MgZnSi$_{2}$O$_{6}$ [R3], uniaxial [11-20] strain of -3.6%, laterally clamped | rigid-ion Morse (force field) | E$_{strained}$ − E$_{unstrained}$ 15.33 meV/atom | uniaxial stress (tension positive) -15.59 GPa
AuIn$_{2}$ [Fm-3m], uniaxially strained by +2% along [110] | PET-MAD-S 1.6 (machine-learned potential) | E$_{strained}$ − E$_{unstrained}$ 1.177 meV/atom | uniaxial stress (tension positive) 0.828 GPa
B2 LuAu [Pm-3m], +3% biaxial strain in the (001) plane | GGA-PBEsol (remark: doubtful) | E$_{strained}$ − E$_{unstrained}$ 17.58 meV/atom
YAl$_{3}$O$_{6}$ [R3], uniaxial [0001] strain of +2.4%, laterally clamped | GGA-PBEsol | E$_{strained}$ − E$_{unstrained}$ 4.870 meV/atom | uniaxial stress (tension positive) 7.132 GPa
wurtzite zinc(II) sulfide [P6$_{3}$mc], biaxial ε$_{∥}$ = +1%, (0001) plane | DFT-LDA | E$_{strained}$ − E$_{unstrained}$ 1.756 meV/atom | half-trace of the in-plane stress tensor (compression negative) 1.665 GPa
L12 Ag$_{3}$In, biaxial ε$_{∥}$ = -0.5%, (001) plane | PBEsol+D3(BJ) (remark: doubtful: the k-mesh, or the interpolation on it, may be too coarse) | E$_{strained}$ − E$_{unstrained}$ -0.034 meV/atom | half-trace of the in-plane stress tensor (compression negative) 0.012 GPa
α-gallium(III) nitride, biaxially strained by -2.25% in the (0001) plane, cell otherwise fixed | GFN1-xTB (tight binding) | E$_{strained}$ − E$_{unstrained}$ 10.33 meV/atom | half-trace of the in-plane stress tensor (compression negative) -5.968 GPa
HfTi2Nb3N6 [C2/m], +2% uniaxial strain along [001], other dimensions held | SevenNet-0 (machine-learned potential) | E$_{strained}$ − E$_{unstrained}$ 5.065 meV/atom | uniaxial stress (tension positive) 7.490 GPa
dibarium nitride (Ba$_{2}$N) [R-3m], biaxial ε$_{∥}$ = +3%, (0001) plane | optB88-vdW (remark: doubtful) | E$_{strained}$ − E$_{unstrained}$ 12.48 meV/atom
platinum monosulfide (PtS) [P4$_{2}$/mmc], biaxial ε$_{∥}$ = -4.5%, (001) plane | PET-OMat-S (machine-learned potential) | E$_{strained}$ − E$_{unstrained}$ 33.52 meV/atom | half-trace of the in-plane stress tensor (compression negative) -6.439 GPa
GaAlN$_{2}$ [P4/mmm], uniaxial [110] strain of +1.5%, laterally clamped | PET-OMat-S (machine-learned potential) | E$_{strained}$ − E$_{unstrained}$ 2.041 meV/atom | uniaxial stress (tension positive) 4.725 GPa
3C-silicon carbide [F-43m], uniaxial [001] strain of +2%, laterally clamped | Tersoff (force field) | E$_{strained}$ − E$_{unstrained}$ 4.878 meV/atom | uniaxial stress (tension positive) 7.482 GPa
MgO [Fm-3m], -1% biaxial strain in the (110) plane | vdW-DF | E$_{strained}$ − E$_{unstrained}$ 2.240 meV/atom | half-trace of the in-plane stress tensor (compression negative) -3.647 GPa
SrHgO$_{2}$ [R-3m], biaxial ε$_{∥}$ = -0.75%, (0001) plane | MACE-MPA-0 (machine-learned potential) | E$_{strained}$ − E$_{unstrained}$ 0.660 meV/atom | half-trace of the in-plane stress tensor (compression negative) -0.670 GPa
zinc-blende cadmium telluride, biaxial ε$_{∥}$ = -1%, (001) plane | Stillinger-Weber (force field) | E$_{strained}$ − E$_{unstrained}$ 1.020 meV/atom | half-trace of the in-plane stress tensor (compression negative) -0.479 GPa
GeSi$_{3}$ [P-4m2], biaxial ε$_{∥}$ = +1.2%, (110) plane | Tersoff (force field) | E$_{strained}$ − E$_{unstrained}$ 2.666 meV/atom | half-trace of the in-plane stress tensor (compression negative) 1.706 GPa
LiPt$_{2}$Sn [P6$_{3}$/mmc], biaxial ε$_{∥}$ = -0.75%, (0001) plane | GGA-PBE | E$_{strained}$ − E$_{unstrained}$ 1.404 meV/atom | half-trace of the in-plane stress tensor (compression negative) -1.512 GPa
zinc-blende indium(III) phosphide, uniaxially strained by -2.4% along [111] | SevenNet-l3i5+D3(BJ) (machine-learned potential) | E$_{strained}$ − E$_{unstrained}$ 4.553 meV/atom | uniaxial stress (tension positive) -2.285 GPa
cristobalite-type boron phosphate, biaxial ε$_{∥}$ = +0.5%, (110) plane | PBEsol+D3 | E$_{strained}$ − E$_{unstrained}$ 0.298 meV/atom | half-trace of the in-plane stress tensor (compression negative) 0.956 GPa
L12 MgAg$_{3}$, biaxially strained by -2.4% in the (001) plane, cell otherwise fixed | GGA-PBEsol (remark: doubtful) | E$_{strained}$ − E$_{unstrained}$ 13.17 meV/atom
Sb$_{2}$SeTe$_{2}$, 2D slab, biaxially strained in plane by -3% | PBE+D3 | E$_{strained}$ − E$_{unstrained}$ 15.22 meV/atom | average in-plane stress σ$_{2D}$ (+ tensile, − compressive) -2.791 N/m
carbon (C) [Fd-3m], uniaxially strained by -0.8% along [001] | GFN1-xTB (tight binding) | E$_{strained}$ − E$_{unstrained}$ 1.080 meV/atom | uniaxial stress (tension positive) -7.760 GPa
GeSiC$_{2}$ [R3m], biaxial ε$_{∥}$ = +3%, (0001) plane | optB88-vdW | E$_{strained}$ − E$_{unstrained}$ 28.68 meV/atom | half-trace of the in-plane stress tensor (compression negative) 12.02 GPa
GaAl$_{2}$N$_{3}$ [I4/mmm], uniaxially strained by +3% along [100] | PET-OMat-S (machine-learned potential) | E$_{strained}$ − E$_{unstrained}$ 9.832 meV/atom | uniaxial stress (tension positive) 11.59 GPa
Al$_{2}$PAs [P-4m2], biaxial ε$_{∥}$ = +2%, (001) plane | PET-MAD-S 1.6 (machine-learned potential) | E$_{strained}$ − E$_{unstrained}$ 5.955 meV/atom | half-trace of the in-plane stress tensor (compression negative) 2.159 GPa
boron subphosphide (B$_{6}$P) [R-3m], biaxial ε$_{∥}$ = +2.4%, (0001) plane | r2SCAN meta-GGA | E$_{strained}$ − E$_{unstrained}$ 15.55 meV/atom | half-trace of the in-plane stress tensor (compression negative) 12.27 GPa
AuGa$_{2}$ [Fm-3m], biaxial ε$_{∥}$ = -1.5%, (001) plane | vdW-DF-C09 (remark: doubtful) | E$_{strained}$ − E$_{unstrained}$ 1.783 meV/atom
AgCuAu2Sn2 [Cmcm], +2.4% biaxial strain in the (001) plane, other dimensions held | GGA-PBE (remark: doubtful) | E$_{strained}$ − E$_{unstrained}$ 11.73 meV/atom
BeZnS2 [P-4m2], -3.6% uniaxial strain along [100] | PET-OMAD-S (machine-learned potential) | E$_{strained}$ − E$_{unstrained}$ 8.511 meV/atom | uniaxial stress (tension positive) -4.639 GPa
AlB$_{2}$N$_{2}$P [P3m1], biaxial ε$_{∥}$ = -1.5%, (0001) plane | LAK | E$_{strained}$ − E$_{unstrained}$ 7.015 meV/atom | half-trace of the in-plane stress tensor (compression negative) -7.797 GPa
WMo$_{3}$S$_{8}$ [Pmm2], biaxial ε$_{∥}$ = +3%, (010) plane | PBE+D3(BJ) | E$_{strained}$ − E$_{unstrained}$ 25.72 meV/atom | half-trace of the in-plane stress tensor (compression negative) 7.754 GPa
cubic rubidium sulphide, uniaxial [001] strain of +2.25%, laterally clamped | r2SCAN meta-GGA | E$_{strained}$ − E$_{unstrained}$ 1.730 meV/atom | uniaxial stress (tension positive) 0.660 GPa